We ran r2SCAN with HSE06 band edges on interstitial Ga (Ga_i) in GaInO3 (space group R-3) (at the allowed chemical potentials that minimize its formation energy) (remark: further charges may be stable) and found that its formation energy with Fermi level at valence band top (charge +3) is -7.09 eV, its formation energy with Fermi level at valence band top (charge +2) is -3.82 eV and its formation energy with Fermi level at valence band top (charge 0) is 2.92 eV.
We ran PBEsol on Ga3IrRh2Sc3 (space group P-62m) and found that its bulk modulus is 139 GPa.
We ran HSE06 on HPaSeTe (space group R3m) and found that its calculated least direct gap is 2.03 eV, its calculated band gap with spin-orbit coupling is 1.37 eV and its calculated least direct gap with spin-orbit coupling is 1.70 eV.
We ran r2SCAN+rVV10 on Ga2S2Te (space group I4_1md) and found that its energy above hull is 0.0 meV/atom, its cohesive energy is 3.63 eV/atom, its density is 4.34 g/cm³ and its formation energy with spin-orbit coupling is -0.687 eV/atom.
We ran evGW@r2SCAN on Rb2ScSe4Y (space group P2/m) (+2.4% [001] uniaxial strain, lateral dimensions fixed) and found that its calculated band gap is 3.84 eV.
We ran r2SCAN+rVV10 on C16H20CoN14S2 (space group P-1) and found that its magnetisation is 0.065 T.
When NaCd4P3 (space group R-3m) is calculated with HSE06 + SOC, the undoped Seebeck coefficient (600 K) is -403 μV/K and the undoped Seebeck coefficient (900 K) is -274 μV/K.
We ran derived from Berry phases for the Born charges (r2SCAN) on Ba2InS6U (space group P2_1/c) and found that its mean Born charge of In is 3.47 e.
When Cu2GeIn (space group P2_1/m) is calculated with r²SCAN, the width of hyperbolic range is 0.00 eV and the mean interband ε2 from 800 to 2500 nm is 43.
We ran r²SCAN on DyCuOSe (space group P4/nmm) and found that its bulk modulus is 94 GPa.
We ran r2SCAN+U on the (101) surface of V2Mo2O11 (space group P21/m) and found that its surface ionization energy is 8.59 eV.
When BaTe4O9 (space group C2/c) is calculated with r²SCAN, the elastic constant (C44) is 23.5 GPa, the elastic constant (C55) is 12.8 GPa, the elastic constant (C66) is 10.9 GPa, the elastic constant (C15) is -6.9 GPa, the elastic constant (C25) is 2.3 GPa and the elastic constant (C35) is 4.7 GPa.
When a Sn-on-Al substitution (SnAl) in AlCuPt2 (space group P4/mmm) (1/8 substitution) is calculated with r²SCAN, the density of states within about 0.4 eV of the Fermi level is 0.211 states/eV per atom.
When an Ag-on-In antisite defect (AgIn) in ordered AgIn0.5Ga0.5Te2 (space group I-4) (at the allowed chemical potentials that minimize its formation energy) is calculated with r2SCAN+rVV10 with HSE06 band edges (remark: further charges may be stable), the formation energy with Fermi level at valence band top (charge 0) is 1.27 eV, the formation energy with Fermi level at valence band top (charge -1) is 1.37 eV and the formation energy with Fermi level at valence band top (charge -2) is 1.83 eV.
When Al3IrRu4Ti2 (space group P4mm) is calculated with PBEsol, the lowest optical phonon at the zone centre (negative if imaginary) is 70.56 cm⁻¹, the resistivity from phonons at 300 K (in the basal plane) is 13.27 μΩ cm, the resistivity from phonons at 300 K (along c) is 21.84 μΩ cm, the electron-phonon coupling constant λ is 0.332 and the electrons' mean free path at 300 K is 9.198 nm.
We ran r2SCAN + SOC on Al10Mn (space group Fd-3m) and found that its spin magnetisation is 0.12 T.